Computed values

ZnGeAs2 in P-4m2, temperature: 300 by Boltzmann equation in r²SCAN -> average relative linewidth ⟨Γ/ω⟩ at 300 K from the r2SCAN phonon Boltzmann equation 0.73 %, r2SCAN BTE coherent share of κ_lat at 300 K 0.28 %
K2AgAlSb2 in Ibam, temperature: 300 by Boltzmann equation in r²SCAN -> average relative linewidth ⟨Γ/ω⟩ at 300 K from the r2SCAN phonon Boltzmann equation 18.10 %
Cs2BiVO6 in Pnma, temperature: 300 by Boltzmann equation in r²SCAN -> average relative linewidth ⟨Γ/ω⟩ at 300 K from the r2SCAN phonon Boltzmann equation 5.44 %, r2SCAN BTE coherent share of κ_lat at 300 K 24.61 %